{"formula": "MnPd7As2Te2", "sg": "I4/mmm, tetragonal", "xc": "DFT (r2SCAN)", "magnetisation μ0M [T]": 0.23, "electron spin polarisation at εF [%]": 18}
{"formula": "K3CoO3", "sg": "P63/m", "xc": "r2SCAN+U", "magnetisation μ0M [T]": 0.33}
{"formula": "BiTi4S8", "sg": "F-43m, cubic", "xc": "DFT (r2SCAN)", "magnetisation μ0M [T]": 0.12, "electron spin polarisation at εF [%]": 100}
{"formula": "NaFe2F6", "sg": "P42nm", "xc": "r2SCAN+U", "magnetisation μ0M [T]": 0.10}